DFT results

| compound | space group | case | theory | remark | result |
|---|---|---|---|---|---|
| Ru: the Ru(0001) surface with 3 N and 3 H added, and 1 Ru removed, structure 39696c | - | - | PBEsol | - | energy relative to the initial configuration -0.26 eV |
| tetragonal KN3 | P4/mmm | lattice fixed to that of RbN3 | DFT-r2SCAN | doubtful | hole effective mass (harmonic mean over directions) 2.292 m₀ |
| cubic Pd2MgSb | Fm-3m | - | DFT-r2SCAN | - | mass per unit volume 8.72 g/cc; cohesive energy Ec 3.71 eV per atom; DOS at EF 0.30 per eV per atom |
| RuVO4 | Cc | double counting: following, kelvin: 600 | PBEsol+DMFT at 600 K, paramagnetic | - | DMFT-calculated electronic gap of the paramagnet 0.0 eV; mass enhancement m*/m from DFT+DMFT 1.7; DMFT Sommerfeld coefficient Cel/T per formula unit 15.1 mJ/(mol K²); maximum persistent local magnetic moment along one axis in the paramagnetic state (DMFT) 0.5 μ_B; maximum root-mean-square z component of the instantaneous local moment in DMFT 1.50 μ_B |